Calculated properties

formula  space group  case  method  remark  result
Pm-3n W(110) on P-4m2 CdZnTe2(112) [zincblende (110)]  -  -  r²SCAN+rVV10  this method failed a lab check: work of separation  work per unit area to separate the interface into two free surfaces 2.18 J/m²
orthorhombic La4SnBiO  Cmcm  -  r²SCAN+rVV10  -  ρ × λ (worst axis) 53.5 ×10⁻¹⁶ Ω m²; spin polarization of the current 15 %
tetragonal YAuOSe  P4/nmm  -  r2SCAN meta-GGA  -  principal EFG component Vzz at the Se site 25.0 ×10²¹ V/m²; EFG asymmetry parameter η at the Se site 0.00
tetragonal Ta5W4Au  P4/mmm  -  r2SCAN meta-GGA  -  real relative permittivity (n² − k²) at 633 nm -3.0; imaginary part of the dielectric function at 633 nm 22
Mn4NiC2As  P-6m2  +1.6% biaxial strain in the (11-20) plane  HSE06 hybrid DFT  -  calculated VBM–CBM gap 0.00 eV
Sr2ZnGeN  P21/m  (010) surface, 5.6 Å film  r²SCAN+D3(BJ)-ATM  -  surface energy 1.04 J/m²
monoclinic Y3PtSi3  C2/m  -  r2SCAN meta-GGA  -  occupation n_4d per Y atom 2.1; band center ε_4d − EF of occupied Y states -2.31 eV; occupation n_5d per Pt atom 8.9; band center ε_5d − EF of occupied Pt states -4.02 eV; occupation n_3p per Si atom 3.0; band center ε_3p − EF of occupied Si states -3.05 eV
trigonal Ba3Y2TcO9  P-3m1  -  r2SCAN meta-GGA  -  average Bader charge of Ba 1.59 e; average Bader charge of Y 2.17 e; average Bader charge of Tc 2.57 e; average Bader charge of O -1.30 e
Ba6Bi2PN  P21/c  -  r²SCAN+rVV10 shifted to the HSE06 gap  -  index of refraction at 589 nm for light polarized perpendicular to the ab-plane 3.79; refractive index for 589 nm light polarised parallel to the a-axis 3.87; nb(589 nm) 4.00
P63/mmc Co(0001) on Pa-3 PdAs2(111)  -  -  r²SCAN+rVV10  -  work per unit area to separate the interface into two free surfaces 2.78 J/m²; shortest interfacial contact distance 2.29 Å; work function difference (Co minus PdAs2) 0.144 eV
trigonal Bi2Mg4O9  P-3c1  V_Mg defect, 4d site (1/3, 2/3, 0.31), chemical potentials fixed by the decomposition products  r²SCAN with HSE06 band edges  further charges may be stable  ΔHf (EF = E_VBM + Eg/2) 3.76 eV
rhombohedral Co2Pd3  R-3m  -  r2SCAN meta-GGA  -  C_abs/V of a small sphere in water (400–700 nm) 14 μm²/μm³; C_abs/V of a small sphere in water (700–1350 nm) 2.8 μm²/μm³